Computed values

Calculations on BiSi2O4 in C2 with DFT (r2SCAN) yield a magnetisation of 0.00 T, a size of the spin polarisation at Fermi level of 0.00 % and a lead of parallel spins over the best other order of -17 meV per magnetic atom.

With DFT (r2SCAN), we obtain for SnAl5La12 in Immm a magnetisation of 0.016 T and a spin polarisation at Fermi level of 18 %.